{"compound": "Sn4TeSe4", "space_group": "I4/m", "method": "r2SCAN+rVV10", "remark": "metallic, and in good metals electrons carry most of the heat", "bulk/shear modulus ratio": 2.55, "longitudinal elastic wave velocity (vl) [km s⁻¹]": 3.37, "transverse speed of sound [km s⁻¹]": 1.71, "Debye velocity [km s⁻¹]": 1.92, "Debye temp. [K]": 187, "minimum lattice contribution to the thermal conductivity [W/m·K]": 0.41}
{"compound": "CaYCuSe3", "space_group": "P21/m", "method": "r2SCAN meta-GGA", "bulk/shear modulus ratio": 2.15, "longitudinal elastic wave velocity (vl) [km s⁻¹]": 4.18, "transverse speed of sound [km s⁻¹]": 2.24, "Debye velocity [km s⁻¹]": 2.50, "Debye temp. [K]": 258, "minimum lattice contribution to the thermal conductivity [W/m·K]": 0.58}